Simulation summary

Within PBEsol+DMFT, Ru2Pt (C2/c) is found to have a γ$_{el}$ of 9.321 mJ/(mol K²).
Within r²SCAN, CaLiAs (Pnma, #62) is found to have a S$_{vib}$ at 50 K of 6.0 J/(mol K), a S$_{vib}$ at 100 K of 24.9 J/(mol K), a S$_{vib}$ at 200 K of 60.0 J/(mol K), a S$_{vib}$ at 298 K of 85.5 J/(mol K), a S$_{vib}$ at 600 K of 135.0 J/(mol K) and a S$_{vib}$ at 1000 K of 172.5 J/(mol K).